Calculated properties

Crystal & Symmetry & System & Method & Remark & Result \\
\hline
BeSiAsP & I212121 & Be on Si's site & r2SCAN with HSE06 band edges & further charges may be stable & number of unpaired electrons per defect of charge -1 1; number of unpaired electrons per defect of charge -2 0.00 \\
La4N2SSe2 & C2/m, no. 12 & - & r²SCAN & - & E_f -2.14 eV per atom \\
NNiTi2 & Cmcm, no. 63 & - & r²SCAN & - & ρλ along the worst axis 12.5 ×10⁻¹⁶ Ω m² \\
Ba3HfO9Sc2 & P-3m1, no. 164 & - & HSE06 & - & calculated single-spin-channel band gap 5.97 eV \\
CdKSb & P4/nmm, no. 129 & - & r2SCAN+rVV10 & - & energy above the convex hull 6 meV/atom; cohesive energy of the solid 2.20 eV per atom; crystallographic density D_x 4.82 g/cm³; spin-orbit-corrected formation energy per atom -0.514 eV per atom \\
MnNb3 & Cmmm, no. 65 & - & r²SCAN & the magnetic order is undecided & net magnetic moment μ 0.05 μB/atom \\
AuCaSr & I4mm, no. 107 & - & r²SCAN & - & absorptive part of the interband relative permittivity at 0.5 eV 30; absorptive part of the interband relative permittivity at 0.75 eV 17; absorptive part of the interband relative permittivity at 1 eV 15; absorptive part of the interband relative permittivity at 1.25 eV 17; absorptive part of the interband relative permittivity at 1.5 eV 16; absorptive part of the interband relative permittivity at 2 eV 6.7 \\
Ba3IrO6 & C2/m, no. 12 & - & HSE12s & not the ground state & largest local spin magnetic moment μ_spin 1.540 μB \\
Bi3O12Ti3Y & Pc, no. 7 & - & r²SCAN & - & EFG tensor eigenvalue V_zz for Y -4.34 ×10²¹ V/m²; EFG asymmetry (Y) 0.70 \\
wurtzite-stannite Cu2MnS4Si & - & (010) slab, 2 S termination above 2 Cu, from the bulk band edges & HSE06 & - & surface ionization potential 5.93 eV \\
Cu2TiZn3 & P63/mmc, no. 194 & - & r²SCAN & - & E_f -0.12 eV per atom \\
AlInSe6Zn3 & R3, no. 146 & - & r²SCAN & signs depend on the cell's orientation & nonlinear optical coefficient d33 25.3 pm/V; nonlinear optical coefficient d31 -10.0 pm/V; nonlinear optical coefficient d22 -5.37 pm/V; nonlinear optical coefficient d11 1.17 pm/V \\
Ag5PtSc6 & Immm, no. 71 & - & r²SCAN & - & E_f -0.46 eV per atom \\
CuKLa2Se4 & Cmcm, no. 63 & - & HSE06 & - & calculated min. direct gap 1.87 eV; calculated band gap with SOC 1.77 eV \\
CsCuPuCl6 & C2 & - & r2SCAN+U+rVV10 & - & saturation magnetisation μ_0M_s 0.17 T \\
Ga3Ti4 & P63/m, no. 176 & - & r²SCAN & - & wavelength of the reflectance dip 620 nm; reflectance R(λ_dip) 51 % \\